DFT results

spinel CdIn2O4 (Fd-3m), -2.4% biaxial strain in the (111) plane; r2SCAN+rVV10; strain energy: 12.47 meV/atom; average in-plane stress (tensile positive): -6.146 GPa
trigonal Al3AsSb2 (No. 156), (0001) biaxial strain, ε = -1.6%; r²SCAN; strain energy: 6.010 meV/atom; average in-plane stress (tensile positive): -2.254 GPa
tetragonal Be2SnSiP4 (No. 82), +3% (001) biaxial strain, out-of-plane dimension fixed; vdW-DF3-opt1; strain energy: 18.86 meV/atom; average in-plane stress (tensile positive): 5.296 GPa
tetragonal InBSb2 (No. 115), under uniaxial strain of -1% in the [100] direction; HSE12s; strain energy: 0.808 meV/atom; stress along the uniaxial loading direction (positive for tension): -1.021 GPa
SrLu2HfO6 (R-3), +2% biaxial strain in the (0001) plane, other dimensions held; PET-OMat-S (machine-learned potential); strain energy: 11.89 meV/atom; average in-plane stress (tensile positive): 6.043 GPa
rhombohedral ZnHgTi2O6 (No. 146), under uniaxial strain of +1.2% in the [0001] direction; GGA-PBEsol; strain energy: 0.783 meV/atom; stress along the uniaxial loading direction (positive for tension): 1.880 GPa
tetragonal CsKRb2Mg4P4 (No. 107), (100) biaxial strain, ε = +2%; DFT-LDA; strain energy: 4.310 meV/atom; average in-plane stress (tensile positive): 1.276 GPa
rhombohedral CSi5 (No. 155), (0001) biaxial strain, ε = -0.5%; r²SCAN; strain energy: 0.830 meV/atom; average in-plane stress (tensile positive): -1.593 GPa
chalcostibite CuSbS2, uniaxial ε_[100] = +3.6%, ε_⊥ = 0; r2SCAN+D3(BJ); strain energy: 9.075 meV/atom; stress along the uniaxial loading direction (positive for tension): 3.831 GPa
tetragonal NbRuCo2 (No. 123), [001]–[110] shear strain: +3%; PET-MAD-S 1.6 (machine-learned potential); strain energy: 5.916 meV/atom; shear stress component: 4.985 GPa
monoclinic Mg2Zn2S3Se (No. 6), under uniaxial strain of +1.6% in the [010] direction; r2SCAN-L; strain energy: 1.241 meV/atom; stress along the uniaxial loading direction (positive for tension): 1.031 GPa
Cd2Sn2AsSb3 (C2), -0.75% biaxial strain in the (100) plane; SG4; strain energy: 0.663 meV/atom; average in-plane stress (tensile positive): -0.385 GPa
cubic GeSi5N8 (No. 216), under uniaxial strain of -0.8% in the [111] direction; r2SCAN+D3(BJ)-ATM; strain energy: 1.277 meV/atom; stress along the uniaxial loading direction (positive for tension): -6.076 GPa
2H-WSe2 (P63/mmc), -2% uniaxial strain along [0001]; DFT-LDA; strain energy: 1.604 meV/atom; stress along the uniaxial loading direction (positive for tension): -1.294 GPa
wolframite-type MgWO4, (001) biaxial strain, ε = -0.5%; r2SCAN+rVV10; strain energy: 0.640 meV/atom; average in-plane stress (tensile positive): -1.450 GPa
CsCl-type BaTe, -1.5% (001) biaxial strain, out-of-plane dimension fixed; GGA-PBEsol; strain energy: 5.438 meV/atom; average in-plane stress (tensile positive): -1.563 GPa
NiB4 (R-3m), -0.8% biaxial strain in the (0001) plane; PET-OMat-S (machine-learned potential); strain energy: 1.178 meV/atom; average in-plane stress (tensile positive): -3.224 GPa
tetragonal ZrIr6Al (No. 123), under uniaxial strain of -2% in the [001] direction; PET-MAD-S 1.6 (machine-learned potential); strain energy: 4.866 meV/atom; stress along the uniaxial loading direction (positive for tension): -5.275 GPa
hexagonal CuAlS2 (No. 194), under uniaxial strain of +2.4% in the [11-20] direction; GAM; strain energy: 2.544 meV/atom; stress along the uniaxial loading direction (positive for tension): 1.879 GPa
trigonal WMo2Se2Te4 (No. 156), (0001) biaxial strain, ε = +1%; DFT-LDA; strain energy: 2.492 meV/atom; average in-plane stress (tensile positive): 1.791 GPa
cubic AuCu (No. 221), +2.4% (001) biaxial strain, out-of-plane dimension fixed; EAM (force field); strain energy: 21.70 meV/atom; average in-plane stress (tensile positive): 9.120 GPa
tetragonal RhNiCu3Al5 (No. 99), (100) biaxial strain, ε = +1%; r²SCAN (remark: doubtful); strain energy: 1.193 meV/atom
trigonal GeSi10C (No. 156), -3% (0001) biaxial strain, out-of-plane dimension fixed; GFN1-xTB (tight binding); strain energy: 28.31 meV/atom; average in-plane stress (tensile positive): -7.579 GPa
Si (Ia-3), -0.5% biaxial strain in the (111) plane; r²SCAN; strain energy: 0.635 meV/atom; average in-plane stress (tensile positive): -1.077 GPa